Computed values

According to DFT-r2SCAN, beta-Gd2B4O9 has a B/G of 1.83, a P-wave velocity V_P of 6.84 km/s, a v_t of 3.85 km/s, a mean acoustic wave velocity of 4.28 km/s, a Θ_D of 603 K and a glass limit of κ_lat of 1.8 W m⁻¹ K⁻¹.